Computed values

Compound; Symmetry; Functional; Result
BiScO4; Cmmm; r²SCAN; "electron mass (along a) 0.22 m_e; electron mass (along c) 0.31 m_e; electron mass (along b) 0.32 m_e"
KNaPtH6; P312; r²SCAN; "electron mass (in the ab plane) 1.2 m_e; electron mass (along c) 0.59 m_e"
CsRhP2S7; C2; r2SCAN+rVV10; "electron mass (at 2° from a) 1.1 m_e; electron mass (along b) 1.5 m_e; electron mass (at 2° from the normal to the ab plane) 3.1 m_e"
CuMgP2O7; P-1; r²SCAN; "electron mass (at 2° from [110]) 8.5 m_e; electron mass (at 4° from [1−10]) 20 m_e"